Computed values

## PbAu2F8 (P-1, #2)
r2SCAN+rVV10 results
net moment: 0.00 μB/formula unit

## anti-Ruddlesden-Popper Ca4Sb2O (I4/mmm, #139)
DFT-PBE results
net moment: 0.00 μB/formula unit